Calculated properties

compound & space group & case & functional & result \\
\hline
monoclinic UCaBa$_2$O$_6$ & C2/m, monoclinic & $\mathrm{F_{O}}$, 4i site at (0.27, 0, 0.19) & r²SCAN with HSE06 band edges & no. of unpaired e⁻ (charge +1) 0.00; no. of unpaired e⁻ (charge 0) 1 \\
Sn3O4 & P21/c & Cl on O's site, site 4e at 0.23 0.68 0.5 & r²SCAN+rVV10 with HSE06 band edges & no. of unpaired e⁻ (charge +1) 0.00; no. of unpaired e⁻ (charge 0) 1; no. of unpaired e⁻ (charge -1) 0.00 \\